Computed values

hexagonal Ti4GePN2 (space group #187), in the V4GePN2 lattice; PBEsol+DMFT; γ: 7.056 mJ/(mol K²)